Calculated properties

Compound, Space group, Theory, Result
cubic Ag3 Ca1 O4, #223, r2SCAN meta-GGA, ε2^inter(0.5 eV) 53; ε2^inter(0.75 eV) 9.0; ε2^inter(1 eV) 11; ε2^inter(1.25 eV) 6.9; ε2^inter(1.5 eV) 1.5; ε2^inter(2 eV) 1.1
tetragonal Al11 Ti4 Zn1, #99, r2SCAN meta-GGA, ε2^inter(3 eV) 16; ε2^inter(5 eV) 17
orthorhombic Ga1 Mg6 Zn2, #71, r2SCAN meta-GGA, ε2^inter(3 eV) 5.9; ε2^inter(5 eV) 1.3
orthorhombic Hf6 Mn1 Zn5, #71, r2SCAN meta-GGA, ε2^inter(3 eV) 17; ε2^inter(5 eV) 8.0
cubic Mg1 N1 Ti3, #221, r2SCAN meta-GGA, ε2^inter(3 eV) 18; ε2^inter(5 eV) 5.7
cubic ordered Sr₀.₅Ca₀.₅Zn₂, #216, r2SCAN meta-GGA, ε2^inter(3 eV) 4.8; ε2^inter(5 eV) 5.9
Rb2K6Au2O, P-31m, r2SCAN meta-GGA, ε2^inter(0.5 eV) 19; ε2^inter(0.75 eV) 16; ε2^inter(1 eV) 6.6; ε2^inter(1.25 eV) 5.5; ε2^inter(1.5 eV) 2.8; ε2^inter(2 eV) 0.92
monoclinic Pt1 Zn11 Zr1, #12, r2SCAN meta-GGA, ε2^inter(0.5 eV) 79; ε2^inter(0.75 eV) 65; ε2^inter(1 eV) 44; ε2^inter(1.25 eV) 32; ε2^inter(1.5 eV) 24; ε2^inter(2 eV) 19
HoAu3, Pmmn, r2SCAN meta-GGA, ε2^inter(0.5 eV) 68; ε2^inter(0.75 eV) 72; ε2^inter(1 eV) 41; ε2^inter(1.25 eV) 25; ε2^inter(1.5 eV) 18; ε2^inter(2 eV) 15
tetragonal Mg3 Rh4 Y1, #123, r2SCAN meta-GGA, ε2^inter(3 eV) 9.1; ε2^inter(5 eV) 6.7
trigonal Br2 Pu1, #164, r2SCAN+rVV10, ε2^inter(3 eV) 0.77; ε2^inter(5 eV) 2.8
tetragonal Rh4 Si2 Zn1, #123, r2SCAN meta-GGA, ε2^inter(0.5 eV) 19; ε2^inter(0.75 eV) 15; ε2^inter(1 eV) 16; ε2^inter(1.25 eV) 16; ε2^inter(1.5 eV) 17; ε2^inter(2 eV) 15
CeMgNi4, F-43m, r2SCAN meta-GGA, ε2^inter(0.5 eV) 94; ε2^inter(0.75 eV) 55; ε2^inter(1 eV) 49; ε2^inter(1.25 eV) 43; ε2^inter(1.5 eV) 42; ε2^inter(2 eV) 26
hexagonal Ag1 Ga1 La1, #187, r2SCAN meta-GGA, ε2^inter(3 eV) 8.8; ε2^inter(5 eV) 6.1
tetragonal B4 La1 Rh4, #86, r2SCAN meta-GGA, ε2^inter(0.5 eV) 52; ε2^inter(0.75 eV) 33; ε2^inter(1 eV) 25; ε2^inter(1.25 eV) 21; ε2^inter(1.5 eV) 22; ε2^inter(2 eV) 23
hexagonal Ag1 La1 Si1, #194, r2SCAN meta-GGA, ε2^inter(0.5 eV) 3.2; ε2^inter(0.75 eV) 7.1; ε2^inter(1 eV) 30; ε2^inter(1.25 eV) 35; ε2^inter(1.5 eV) 25; ε2^inter(2 eV) 14
orthorhombic Au3 Rb2, #71, r2SCAN meta-GGA, ε2^inter(0.5 eV) 11; ε2^inter(0.75 eV) 3.9; ε2^inter(1 eV) 3.0; ε2^inter(1.25 eV) 8.8; ε2^inter(1.5 eV) 9.3; ε2^inter(2 eV) 8.7
monoclinic Ba3 Ga2 Ni4, #12, r2SCAN meta-GGA, ε2^inter(3 eV) 8.6; ε2^inter(5 eV) 4.2
rhombohedral Eu3 Pd2, #148, r2SCAN meta-GGA, ε2^inter(3 eV) 8.3; ε2^inter(5 eV) 4.6
Cs2LiTlBi2, Ibam, r2SCAN+rVV10, ε2^inter(3 eV) 8.9; ε2^inter(5 eV) 4.8
rhombohedral Rh3 Te8, #148, r2SCAN+rVV10, ε2^inter(0.5 eV) 5.2; ε2^inter(0.75 eV) 5.5; ε2^inter(1 eV) 14; ε2^inter(1.25 eV) 20; ε2^inter(1.5 eV) 22; ε2^inter(2 eV) 22
hexagonal Cd1 Y1 Zn1, #189, r2SCAN meta-GGA, ε2^inter(3 eV) 8.8; ε2^inter(5 eV) 6.4
Ag12Zn3Al, P4/mmm, r2SCAN meta-GGA, ε2^inter(3 eV) 3.7; ε2^inter(5 eV) 3.7
tetragonal Cu1 Ta5 W4, #123, r2SCAN meta-GGA, ε2^inter(0.5 eV) 91; ε2^inter(0.75 eV) 56; ε2^inter(1 eV) 42; ε2^inter(1.25 eV) 39; ε2^inter(1.5 eV) 22; ε2^inter(2 eV) 20
monoclinic Ge2 La2 Pt1, #12, r2SCAN meta-GGA, ε2^inter(3 eV) 12; ε2^inter(5 eV) 9.4
tetragonal Al9 Mg2 Zn1, #123, r2SCAN meta-GGA, ε2^inter(3 eV) 7.1; ε2^inter(5 eV) 1.3
tetragonal ordered Ir₂ZnSn₀.₅Ge₀.₅, #123, r2SCAN meta-GGA, ε2^inter(0.5 eV) 29; ε2^inter(0.75 eV) 19; ε2^inter(1 eV) 14; ε2^inter(1.25 eV) 12; ε2^inter(1.5 eV) 12; ε2^inter(2 eV) 12
orthorhombic Al1 Sc1 Y1, #63, r2SCAN meta-GGA, ε2^inter(3 eV) 12; ε2^inter(5 eV) 5.0
hexagonal Al3 Hf3 Pd2 Pt1, #174, r2SCAN meta-GGA, ε2^inter(3 eV) 14; ε2^inter(5 eV) 11
tetragonal Ba1 Cu2 Ga1 Ge1, #129, r2SCAN meta-GGA, ε2^inter(3 eV) 8.2; ε2^inter(5 eV) 6.2
hexagonal Al1 Ni5, #189, r2SCAN meta-GGA, ε2^inter(0.5 eV) 71; ε2^inter(0.75 eV) 48; ε2^inter(1 eV) 42; ε2^inter(1.25 eV) 32; ε2^inter(1.5 eV) 27; ε2^inter(2 eV) 19
Sc6SnGe2Se3, C2/m, r2SCAN meta-GGA, ε2^inter(3 eV) 10; ε2^inter(5 eV) 7.9